First-principles data

Q: What does DFT-r2SCAN give for orthorhombic Eu₂Pb (Pnma)?
A: The bulk modulus K is 25 GPa.

Q: What does r²SCAN+rVV10 give for C10H22 (P-1)?
A: The electron effective mass m* is 2.70 mₑ.

Task: estimate the PET-MAD-S 1.6 (machine-learned potential) result for LuCu4In (F-43m) (+1.2% biaxial strain in the (001) plane).
Answer: frequency of the lowest Γ-point optical mode (negative values denote imaginary frequencies) 117.1 cm⁻¹

Task: estimate the DFT-PBEsol result for Ga2SSe2 (Cc).
Answer: frequency of the lowest Γ-point optical mode (negative values denote imaginary frequencies) 55.24 cm⁻¹, mean electronic dielectric constant ε∞ 7.340 and mean long-wavelength refractive index 2.709

Q: What does DFT-r2SCAN give for hexagonal YNi₆Ga₄ (P6̄m2)?
A: The elastic stiffness C11 is 204 GPa, the elastic stiffness C12 is 133 GPa, the elastic stiffness C13 is 120 GPa, the elastic stiffness C33 is 213 GPa and the elastic stiffness C44 is 59.5 GPa.

Task: estimate the DFT-HSE06 result for F on O's site in Ag10Si4O13 (P-1) (site 2i at 0.02 0.79 0.12).
Answer: (+1/0) level relative to the valence band maximum 1.58 eV and donor ionization energy (+1/0) 0.05 eV

Task: estimate the r²SCAN+D3(BJ) result for trigonal ordered Hf₀.₂Ti₀.₈S₀.₈Se₁.₂ (P3m1) (-1.2% [11̄00] uniaxial strain).
Answer: volume 21.2 Å³ per atom

Q: What does DFT-r2SCAN give for tetragonal Co₄Pt₅Sb (P4/m)?
A: The r2SCAN saturation magnetization μ_0M_s is 0.76 T.

Task: estimate the r²SCAN+rVV10 result for the (111) surface of orthorhombic K₆Bi₂O (Amm2).
Answer: surface energy σ 0.27 J/m²

Task: estimate the DFT-r2SCAN result for orthorhombic RhGeTe (Pbca).
Answer: theoretical Eg (direct) 0.49 eV and theoretical fundamental gap including spin–orbit effects 0.35 eV

Q: What does DFT-r2SCAN give for rhombohedral Nd₃Th₈ (R3̄m)?
A: The bulk modulus K is 49 GPa.

Q: What does r²SCAN+rVV10 give for Sn-119 Mossbauer data on orthorhombic Eu₅Sn₂As₆ (Pbam)?
A: The isomer shift (IS) at the Sn site relative to CaSnO₃ or SnO₂ is 1.79 mm/s, the Sn quadrupole splitting is 0.27 mm/s, the electric field gradient Vzz at Sn is -3.18 ×10²¹ V/m² and the ηQ(Sn) is 0.18.

Task: estimate the r²SCAN+rVV10 with HSE06 band edges result for interstitial H in W7MoSe16 (P-6m2) (in the growth that favours it most).
Answer: defect formation energy ΔHD,q (q = +1, EF = EV) 0.96 eV, defect formation energy ΔHD,q (q = 0, EF = EV) 2.08 eV and defect formation energy ΔHD,q (q = -1, EF = EV) 3.45 eV

Task: estimate the DFT-r2SCAN result for rhombohedral La₆CrO₁₂ (R3̄).
Answer: average Bader volume of La 18.9 Å^3, average Bader volume of Cr 6.3 Å^3 and average Bader volume of O 14.8 Å^3

Q: What does DFT-r2SCAN give for monoclinic Al₈C₂S₇O (Cm) (+1.5% equibiaxial strain in (010))?
A: The energy difference ΔE with respect to the unstrained lattice is 2.940 meV/atom and the average in-plane stress (σxx + σyy)/2 (tensile > 0) is 1.727 GPa.

Task: estimate the DFT-r2SCAN result for trigonal RbCdAsF₆ (P312).
Answer: in-plane (ab) electron effective mass 14 mₑ and electron effective mass along [001] 1.8 mₑ